- Ga2AlSb3 (space group I-4m2): WC unit cell volume 350.5 Å³, number of atoms in the cell 12
- SbOF (space group No. 62): r²SCAN+rVV10 cell volume (12 atoms) 172.7 Å³
- sodium calcium protactinium fluoride Na2CaPaF9 (space group No. 123): r2SCAN unit cell volume (Z = 1) 170.7 Å³
- AgCuB2Se4 (space group No. 2): PBEsol unit cell volume (Z = 1) 151.4 Å³, volume per atom 18.92 Å³